* AlAuNd (Pnma): r2SCAN (remark: 4f levels left out) calculated band-gap energy (incl. SOC) 0.00 eV
* Ti8La2Ca5O24 (Pm): PBE0 calculated band-gap energy (incl. SOC) 4.59 eV, calculated density 4.57 g/cc, energy above the convex hull of competing phases 24 meV/atom
* La5SbTe4 (I4/mmm): r²SCAN+rVV10 calculated band-gap energy (incl. SOC) 0.00 eV
* Ta4Pt3S16 (C2/m): HSE06 calculated band-gap energy (incl. SOC) 0.00 eV
* Sn6Fe6Lu (P6/mmm): r2SCAN calculated band-gap energy (incl. SOC) 0.00 eV
* HgSe0.619Te0.381 (P3221), random solid solution: HSE06 calculated band-gap energy (incl. SOC) 1.16 eV, calculated direct gap Eg^dir 1.33 eV, calculated Eg bowing factor 0.21 eV
* Mg0.633Zn0.367SiAs2 (I-42d), random solid solution: HSE06 calculated band-gap energy (incl. SOC) 1.77 eV, calculated Eg bowing factor -0.09 eV
* VScSb (Pnma): r2SCAN calculated band-gap energy (incl. SOC) 0.00 eV
* AcPtP (P63/mmc): HSE06 calculated band-gap energy (incl. SOC) 0.00 eV
* AlCs4SbCl12 (P4/mmm): HSE06 calculated band-gap energy (incl. SOC) 1.80 eV
* Hf2NiAs (P21/m): r2SCAN calculated band-gap energy (incl. SOC) 0.00 eV
* Sb2S1.875Se1.125 (Pnma), random solid solution: HSE06 calculated band-gap energy (incl. SOC) 1.62 eV, calculated direct gap Eg^dir 1.83 eV, calculated Eg bowing factor 0.14 eV
* Al21Zn8LiTe40 (P-4): HSE06 calculated band-gap energy (incl. SOC) 2.12 eV, calculated density 4.72 g/cc, energy above the convex hull of competing phases 4 meV/atom
* Sn0.738Zr0.262O2 (P42/mnm), random solid solution: HSE06 calculated band-gap energy (incl. SOC) 3.64 eV, calculated Eg bowing factor -0.92 eV
* Sn4ZnPd3Y2 (P-4m2): r2SCAN calculated band-gap energy (incl. SOC) 0.00 eV
* GaPdRhHf (F-43m): r2SCAN calculated band-gap energy (incl. SOC) 0.00 eV